First-principles data

LuBi2O4I (P4/mmm)
functional: HSE06
calculated E_gap: 2.4 eV

wurtzite AlN (P63mc, hexagonal), +1% axial strain in the [11-20] direction
functional: HSE06
calculated E_gap: 5.5 eV
expt.: unstrained AlN (hexagonal, P63mc): band gap 6.0 eV

PbSnSeTe (R3m), -3.6% biaxial strain in the (0001) plane, other dimensions held
functional: HSE06
calculated E_gap: 0.0 eV

ordered AlP0.5As0.5 (P3m1, trigonal)
functional: r2SCAN
calculated E_gap: 2.1 eV